Computed values

* Ga4Mn in Im-3m: r²SCAN shear modulus 66.6 GPa, modulus of elasticity in tension 160 GPa, Poisson's ratio 0.20, crystal density 6.42 g/cc, bulk modulus under hydrostatic loading 88.9 GPa, A^U 0.04
* Cd3Rh2Mg3 in R3m, (11-20)-oriented surface: r²SCAN work function φ 4.19 eV
* cubic SnTe(100)/cubic PbTe(100) interface: r2SCAN+rVV10 with HSE06 band edges barrier height for holes going from SnTe to PbTe 0.596 eV, barrier height for electrons going from PbTe to SnTe 0.465 eV
* Ga2CoSe4 in P-3m1: r2SCAN+rVV10 magnetic moment on the cobalt atom 1.13 μB
* C4H2N4S4 in C2/c: r2SCAN+rVV10 minimum C–H interatomic distance 1.08 Å, minimum C–N interatomic distance 1.30 Å, minimum C–S interatomic distance 1.71 Å
* nickel selenate (NiSeO4) in Cmcm: r2SCAN+U+rVV10 magnetization M 0.00 Bohr magnetons per atom
* Al5Li in P6/mmm, (11-21)-oriented surface: r2SCAN+rVV10 E_surf 0.78 J m-2
* bismuth niobate (BiNbO4) in P21: r²SCAN enthalpy of formation -2.16 eV atom⁻¹
* PbZnSeTe in P3m1, keeping the ZnHgSeTe lattice: r²SCAN mean NN distance 2.560 Å, Pb-site bond length averaged over the 4 nearest neighbours 2.872 Å
* hcp aluminum: r²SCAN (remark: without LO-TO splitting) top zone-centre optical mode 337 cm-1
* B2 RuSc in Pm-3m: r²SCAN C11 267 GPa, C12 94.4 GPa, C44 43.2 GPa
* NiKAs in C2/m: r2SCAN+rVV10 3p-projected electron count per K site in the occupied bands 6.0, centroid of the occupied K 3p PDOS (EF = 0) -14.63 eV, 3d-projected electron count per Ni site in the occupied bands 8.9, centroid of the occupied Ni 3d PDOS (EF = 0) -1.94 eV, 4s-projected electron count per As site in the occupied bands 1.7, centroid of the occupied As 4s PDOS (EF = 0) -11.12 eV